First-principles data

Calculations on Hf₃NbN₄ (P4/mmm, tetragonal) with MACE-MPA-0 (machine-learned potential) yield a unit cell volume of 92.20 Å³ and a number of atoms in the cell of 8.
With CHGNet 0.3.0 (machine-learned potential), we obtain for osbornite (TiN) a unit-cell volume (Z = 4) of 76.64 Å³.
With DFT-LDA, we obtain for Lu₆AlGaO₁₂ (R3̄, rhombohedral) a conventional cell volume (hexagonal axes) of 731.2 Å³ and a number of atoms in the cell of 60.
With GGA-PBE, we obtain for AgGaOSe (R3m, rhombohedral) a volume of the conventional unit cell (hexagonal axes, 12 atoms) of 194.9 Å³.
Calculations on PtCu₂Al₂ (Cm, monoclinic) with mBEEF yield a unit-cell volume of 130.7 Å³ and a number of formula units Z of 2.
Calculations on antifluorite Na₂S (Fm3̄m, cubic) with BLYP yield a volume of the unit cell (Z = 4) of 290.6 Å³ and a volume per atom of 24.22 Å³.
Calculations on TaCrMoC3 (P3m1) with MACE-MPA-0 (machine-learned potential) yield a unit-cell volume (6 atoms) of 60.17 Å³.
Calculations on Sc₂Fe₃Co (R3̄m, rhombohedral) with r²SCAN yield a cell volume (hexagonal axes, 18 atoms) of 260.6 Å³.
With r²SCAN, we obtain for HfZr5Ru4 (P4/mmm) a volume of the conventional unit cell (10 atoms) of 183.4 Å³.
With rev-vdW-DF2, we obtain for Na6Si3OS8 (P21/c) a unit-cell volume (72 atoms) of 1567 Å³ and a volume per atom of 21.77 Å³.
With vdW-DF-cx, we obtain for FeCoPtNi (Pmmm, orthorhombic) a volume of the conventional unit cell of 48.00 Å³ and a number of atoms in the cell of 4.
With r²SCAN, we obtain for TiGe (F4̄3m, cubic) a unit cell volume of 196.9 Å³ and a number of formula units Z of 4.